Computed values

Compound & Space group & Method & Result \\
\hline
YCuAg & P2$_1$/c, No. 14 & DFT (r2SCAN) & energy above hull 19 meV/atom; cohesive energy 3.89 eV/atom; states at Fermi level 0.64 per eV per atom; unenhanced Sommerfeld coefficient 4.53 mJ/(mol K²); density 7.33 g/cm³ \\
Hf6NiBi2 & P-62m & DFT (r2SCAN) & energy above hull 0.0 meV/atom; cohesive energy 5.57 eV/atom; states at Fermi level 0.56 per eV per atom; unenhanced Sommerfeld coefficient 11.88 mJ/(mol K²); density 13.39 g/cm³; formation energy with spin-orbit coupling -0.290 eV/atom \\